First-principles data

Li4Ni2(HPO4)3(PO4) in No. 1 by r²SCAN+U -> mean Bader atomic volume of lithium 3.0 Å³, mean Bader atomic volume of nickel 8.5 Å³, mean Bader atomic volume of hydrogen 1.8 Å³, mean Bader atomic volume of phosphorus 2.8 Å³, mean Bader atomic volume of oxygen 14.9 Å³
NbMoIr2 in No. 123 by DFT-r2SCAN -> mean Bader atomic volume of niobium 12.0 Å³, mean Bader atomic volume of molybdenum 13.4 Å³, mean Bader atomic volume of iridium 17.9 Å³
Cs3Y3NpSe8 in No. 166 by r²SCAN+rVV10 -> mean Bader atomic volume of cesium 37.8 Å³, mean Bader atomic volume of yttrium 15.3 Å³, mean Bader atomic volume of neptunium 20.3 Å³, mean Bader atomic volume of selenium 38.5 Å³
LaY3Se4 in Pm-3m by r²SCAN+rVV10 -> mean Bader atomic volume of lanthanum 21.3 Å³, mean Bader atomic volume of yttrium 16.8 Å³, mean Bader atomic volume of selenium 31.8 Å³
Sr3Ru4O12 in I4/mmm by DFT-r2SCAN -> mean Bader atomic volume of strontium 14.9 Å³, mean Bader atomic volume of ruthenium 10.2 Å³, mean Bader atomic volume of oxygen 12.3 Å³
Ba5Zn5Ga2 in No. 12 by DFT-r2SCAN -> mean Bader atomic volume of barium 32.5 Å³, mean Bader atomic volume of zinc 35.0 Å³, mean Bader atomic volume of gallium 29.8 Å³
C16H15NOS in P1 by r²SCAN+rVV10 -> mean Bader atomic volume of carbon 9.6 Å³, mean Bader atomic volume of hydrogen 6.2 Å³, mean Bader atomic volume of oxygen 18.6 Å³, mean Bader atomic volume of nitrogen 11.4 Å³, mean Bader atomic volume of sulfur 25.8 Å³
Ca2NiSbO6 in No. 2 by r²SCAN+U -> mean Bader atomic volume of calcium 11.2 Å³, mean Bader atomic volume of nickel 7.8 Å³, mean Bader atomic volume of antimony 8.8 Å³, mean Bader atomic volume of oxygen 12.5 Å³
Ca6AuSb2 in No. 189 by r²SCAN+rVV10 -> mean Bader atomic volume of calcium 16.7 Å³, mean Bader atomic volume of gold 60.2 Å³, mean Bader atomic volume of antimony 54.8 Å³
BaAg6In4 in No. 174 by DFT-r2SCAN -> mean Bader atomic volume of barium 28.2 Å³, mean Bader atomic volume of silver 21.6 Å³, mean Bader atomic volume of indium 22.9 Å³
Zr5InGa2 in No. 140 by DFT-r2SCAN -> mean Bader atomic volume of zirconium 18.6 Å³, mean Bader atomic volume of indium 30.4 Å³, mean Bader atomic volume of gallium 23.6 Å³
Na3VO4·3H2O in No. 146 by DFT-r2SCAN -> mean Bader atomic volume of sodium 8.3 Å³, mean Bader atomic volume of vanadium 7.5 Å³, mean Bader atomic volume of oxygen 16.6 Å³, mean Bader atomic volume of hydrogen 1.6 Å³
CoP3O9 in P-1 by r²SCAN+U -> mean Bader atomic volume of cobalt 7.7 Å³, mean Bader atomic volume of phosphorus 2.8 Å³, mean Bader atomic volume of oxygen 15.4 Å³
In6I5Cl in No. 12 by r²SCAN+rVV10 -> mean Bader atomic volume of indium 30.1 Å³, mean Bader atomic volume of iodine 46.4 Å³, mean Bader atomic volume of chlorine 29.8 Å³
orthorhombic DyPdAl by DFT-r2SCAN -> mean Bader atomic volume of dysprosium 17.1 Å³, mean Bader atomic volume of palladium 29.2 Å³, mean Bader atomic volume of aluminum 12.6 Å³
Pd2Au5In in Pbam by DFT-r2SCAN -> mean Bader atomic volume of palladium 16.0 Å³, mean Bader atomic volume of gold 18.1 Å³, mean Bader atomic volume of indium 14.6 Å³
PbAc2S4 in I-42d by r²SCAN+rVV10 -> mean Bader atomic volume of lead 23.5 Å³, mean Bader atomic volume of actinium 23.6 Å³, mean Bader atomic volume of sulfur 27.7 Å³
RbScW2O8 in No. 164 by DFT-r2SCAN -> mean Bader atomic volume of rubidium 26.0 Å³, mean Bader atomic volume of scandium 8.4 Å³, mean Bader atomic volume of tungsten 12.2 Å³, mean Bader atomic volume of oxygen 19.1 Å³
In2O3 in No. 61 by DFT-r2SCAN -> mean Bader atomic volume of indium 12.0 Å³, mean Bader atomic volume of oxygen 12.9 Å³
RbLaMgBr6 in No. 163 by r²SCAN+rVV10 -> mean Bader atomic volume of rubidium 29.5 Å³, mean Bader atomic volume of lanthanum 21.9 Å³, mean Bader atomic volume of magnesium 6.0 Å³, mean Bader atomic volume of bromine 43.7 Å³
Y2Ni2Pt5Al in No. 127 by DFT-r2SCAN -> mean Bader atomic volume of yttrium 13.3 Å³, mean Bader atomic volume of nickel 11.1 Å³, mean Bader atomic volume of platinum 21.2 Å³, mean Bader atomic volume of aluminum 7.8 Å³
In2SeS2 in I41md by r²SCAN+rVV10 -> mean Bader atomic volume of indium 19.4 Å³, mean Bader atomic volume of selenium 45.1 Å³, mean Bader atomic volume of sulfur 32.8 Å³
ScMg4In5 in P4/mmm by DFT-r2SCAN -> mean Bader atomic volume of scandium 14.1 Å³, mean Bader atomic volume of magnesium 8.0 Å³, mean Bader atomic volume of indium 35.9 Å³
CaYCu4Si4 in No. 123 by DFT-r2SCAN -> mean Bader atomic volume of calcium 12.7 Å³, mean Bader atomic volume of yttrium 14.9 Å³, mean Bader atomic volume of copper 14.4 Å³, mean Bader atomic volume of silicon 18.1 Å³